DFT results

Calculations on Pt3AlLa2 (R-3m, #166) with PET-OMat-S (machine-learned potential) yield a cell volume (hexagonal axes, Z = 3) of 364.8 Å³.
With r2SCAN+rVV10, we obtain for KC2N3 (R3) a cell volume (hexagonal axes, Z = 6) of 458.6 Å³.